Computed values

crystal, symmetry, functional, result
rubidium scandium telluride (RbScTe₂), #166, r2SCAN+rVV10, "unit cell volume (hexagonal axes, 24 atoms) 810.0 Å³"
scandium tin oxide (Sc₂Sn₂O₇), #227, SevenNet-l3i5 (machine-learned potential), unit cell volume (Z = 8) 1069 Å³
TiCu₃Au₂ intermetallic, #2, r2SCAN, volume of the conventional unit cell (24 atoms) 343.0 Å³
Cs3MgI4Br, I4/mcm, r2SCAN+rVV10, cell volume 1614 Å³; number of atoms in the cell 36; volume per atom 44.83 Å³
barium gold oxide (BaAuO₂), #12, PBEsol, unit cell volume (Z = 4) 281.4 Å³
AuCu3-type ScIn3, Pm-3m, PBE, cell volume 94.17 Å³; number of atoms in the cell 4
Mg₈In₅Ga intermetallic, #82, r2SCAN, volume of the unit cell 653.5 Å³; number of formula units Z 2
SrScPt₂Zn₂ intermetallic, #164, r2SCAN, unit cell volume (Z = 1) 123.2 Å³